DFT results

* RbGaTe₂ [C2/c, no. 15]: r2SCAN+rVV10 net moment 0.00 μB/formula unit